Calculated properties

Task: estimate the SCAN+rVV10 result for Ni2Cu3 [Immm] (remark: another spin order may be lower).
Answer: total magnetic moment 0.82 μB/formula unit